Simulation summary

1. Li3Pm2SmS6 (C2/m, monoclinic): r2SCAN meta-GGA (remark: 4f levels left out) computed band gap 2.15 eV
2. CsYMnI6 (P312, trigonal): HSE06 hybrid DFT computed band gap 3.86 eV
3. CdBe2HgTe4 (I-42m, tetragonal): TPSS computed band gap 1.04 eV
4. V3CAs (Cmcm, orthorhombic): r2SCAN meta-GGA computed band gap 0.00 eV
5. delafossite CuAlO2 (R-3m), +2% uniaxial strain along [0001]: GLLB-SC computed band gap 3.07 eV
6. Na2BaMnCl8 (P2/m, monoclinic): HSE06 hybrid DFT computed band gap 1.64 eV
7. C6H10FNO4 (P-1, triclinic): HSE06 hybrid DFT computed band gap 6.16 eV
8. C4H5N2O3P (P2_1/c, monoclinic): HSE06 hybrid DFT computed band gap 4.21 eV
9. MnZrTaO6 (P4_2nm, tetragonal): HSE06 hybrid DFT computed band gap 2.82 eV
10. Rb2Li2SnO4 (C2/m, monoclinic): DD-r²SCANH computed band gap 5.91 eV
11. Ti4S2Se5Te (P3m1): HSE06 hybrid DFT computed band gap 0.00 eV
12. AgBiSF2 (Cmcm, orthorhombic): HSE06 hybrid DFT computed band gap 3.26 eV